Computed values

Sr2GdO4 [Pbam], temp. 600 K / DFT (r2SCAN) / third-order anharmonic force in classically sampled thermal configurations as a percent of the harmonic force: 29 / percent of heat-carrying phonon scattering due to four-phonon processes: 12 / percentage of lattice thermal conductivity from wave-like tunnelling: 13
Cu2ZnSiSe2S2 (110) [C2], terminated by a half layer of Zn over S, from the bulk band edges / hybrid DFT (HSE06) / conduction band minimum below the vacuum level: 3.8 eV
YSc3Ni2 [C2/m] / DFT (r2SCAN) / ε″ (interband, 3 eV): 13 / ε″ (interband, 5 eV): 6.5
Ba2MgS2Cl2 [I4/mmm] / DFT (PBEsol) / atomic volume: 27 A^3/atom
Ca2Au6Al3 [R-3c] / DFT (r2SCAN) / ε″ (interband, 0.5 eV): 94 / ε″ (interband, 0.75 eV): 53 / ε″ (interband, 1 eV): 41 / ε″ (interband, 1.25 eV): 37 / ε″ (interband, 1.5 eV): 25 / ε″ (interband, 2 eV): 15
MnRh2Ir [I4/mmm] / DFT (r2SCAN) / magnitude of the spin contribution to the manganese magnetic moment in the presence of SOC: 3.73 μ_B
BaNiAgP [P4/nmm] / DFT (r2SCAN) / N(E_F): 0.56 per eV per atom
Ti5Rh4Pd (101) [P4/mmm], 11.5 Å thick / DFT (PBEsol) / work function Φ: 4.0 eV
amorphous Zr92Ba8 oxide / DFT (r2SCAN) (remark: a learned potential made the glass) / static relative permittivity: 22.833
Rb2MgPaSe4 [P2/m] / hybrid DFT (HSE06) / theoretical smallest direct band-gap energy E_g,dir: 2.06 eV
BaSrZnIn [F-43m] / DFT (r2SCAN) / stiffness coefficient c11: 38.2 GPa / stiffness coefficient c12: 20.2 GPa / stiffness coefficient c44: 21.8 GPa
Mg on amorphous ZrO2 / DFT (r2SCAN) (remark: a learned potential made the glass) / electrode work function (WF) after interface cleavage: 3.64 eV
BaMg13 [Fm-3c] / DFT (r2SCAN) / Ba-site V_zz: 0.00 ×10²¹ V/m²
C [Fd-3m], Be on C's site next to a vacancy of C / hybrid DFT (HSE06) / E_b (Be_C^{×} + V_C^{•} → (Be_C-V_C)^{•}, positive = bound): 4.50 eV / E_b (Be_C^{×} + V_C^{×} → (Be_C-V_C)^{×}, positive = bound): 5.20 eV / E_b (Be_C′ + V_C^{×} → (Be_C-V_C)′, positive = bound): 4.29 eV / E_b (Be_C′′ + V_C^{×} → (Be_C-V_C)′′, positive = bound): 3.86 eV
Sc5Sn2Bi2 [Cmce] / r2SCAN+rVV10 / particle elongation (Gibbs–Wulff construction): 1.03 / flatness of the minimum-surface-energy crystal shape: 1.281 / Wulff area ratio A_{hkl}/A_total for the dominant form: 27 % / weighted surface energy of the Wulff shape: 1.09 J/m² / nanoparticle formation energy (size 5 nm): -0.605 eV per atom / Wadell sphericity of the Wulff polyhedron: 0.94
Mn3Pd12Ge [P4/mmm] / DFT (r2SCAN) / N(E_F): 0.77 per eV per atom
TiRhIrGe [I-4m2] / DFT (r2SCAN) / formation energy per atom: -0.8 eV per atom
Y2Sc4Ge3O2 [I4/mmm] / DFT (r2SCAN) / ρλ product along the least favorable axis: 92.1 ×10⁻¹⁶ Ω m² / spin polarization of the current: 20 %
LaMg3Ga2 [C2/m] / DFT (r2SCAN) / bulk elastic modulus: 54 GPa
ZnAu2(CN)8·8H2O [P-1], hole transport / r2SCAN+SOC (remark: The holes are so heavy that they may hop rather than move in bands, which the calculation assumes) / largest ratio of power factor to scattering time at 300 K: 1.0 ×10¹⁰ W/(m K² s) / largest ratio of power factor to scattering time at 600 K: 0.56 ×10¹⁰ W/(m K² s) / largest ratio of power factor to scattering time at 900 K: 0.40 ×10¹⁰ W/(m K² s)
UFe8Al4 [I4/mmm] / DFT (r2SCAN) / number of electrons in occupied 3p states per Al atom: 2.4 / occupied Al 3p band centre relative to E_F: -3.65 eV
La3Pt2Sn7 [Cmmm] / DFT (r2SCAN) / DOS at E_F with SOC: 0.33 per eV per atom
ScRuSn5 [P4/mmm] / hybrid DFT (HSE06) / bulk elastic modulus: 85 GPa
Gd11YAl20O48 [F222] / DFT (r2SCAN) / shear elastic modulus: 109 GPa / modulus of elasticity in tension: 273 GPa